DFT results

compound & symmetry & functional & remark & result \\
\hline
a-W-Si (32 at.% Si, balance W) & - & r²SCAN & a learned potential made the glass & vibrational contribution to the entropy at 300 K 3.81 k_B per atom; zero-point energy 37.7 meV atom⁻¹ \\
monoclinic Na$_{3}$CeSn$_{2}$Se$_{6}$ & C2/m & r2SCAN+rVV10 & - & energy above the convex hull 41 meV atom⁻¹; E$_{coh}$ 3.74 eV atom⁻¹; electronic density of states at the Fermi level N(E$_{F}$) 0.45 per eV per atom; bare Sommerfeld coefficient 12.6 mJ/(mol K²); calculated density 4.95 g/cm³; formation energy per atom including spin-orbit coupling -1.161 eV atom⁻¹ \\